compound  symmetry  theory  result
CuTa2CS2  P3m1, no. 156  r2SCAN  cell volume (6 atoms) 87.48 Å³
MnBaSbSe4  P-1, no. 2  r2SCAN  cell volume 460.9 Å³; number of formula units Z 2; volume per atom 32.92 Å³
LiCuCl2  P3m1  PET-OMat-S+D3(BJ) (machine-learned potential)  cell volume (4 atoms) 76.47 Å³
ReMnSr2O6  P21/c, no. 14  r2SCAN  cell volume (Z = 2) 251.2 Å³; volume per atom 12.56 Å³
stannite Cu2ZnSiTe4  I-42m  HSE06  cell volume 430.1 Å³; number of atoms in the cell 16
V2HfO4  I41/amd, no. 141  HSE03  cell volume (28 atoms) 291.0 Å³
Al3Ta2  P4/m, no. 83  HSE06  cell volume (Z = 2) 162.2 Å³; volume per atom 16.22 Å³
CI4  Cmc21, no. 36  optB88-vdW  cell volume (20 atoms) 696.3 Å³
Sr2VPtO6  P4/mmm  PET-OMat-S (machine-learned potential)  cell volume 125.7 Å³; number of formula units Z 1
Al2SeSTe  Cc  PBEsol  cell volume (Z = 4) 527.0 Å³
Gd2WO6  Ccce  r2SCAN+rVV10  cell volume 474.8 Å³; number of formula units Z 4
FeSn4  I4/mmm  PBEsol  cell volume (Z = 2) 224.7 Å³
WRb2Se4  Pnma, no. 62  r2SCAN+rVV10  cell volume 922.9 Å³; number of formula units Z 4
Cu2CdGeS4  I-42m  HSEsol  cell volume (16 atoms) 310.1 Å³; volume per atom 19.38 Å³
Rh3Pd3Pt4H2  P-4m2  r2SCAN  cell volume (12 atoms) 154.0 Å³
Zn3GeO4  R3m, no. 160  rev-vdW-DF2  cell volume (hexagonal axes) 298.9 Å³; number of formula units Z 3; volume per atom 12.46 Å³